First-principles data

SnGeSe2 [P4/mmm] by rSCAN -> cell volume 99.16 Å³, number of formula units Z 1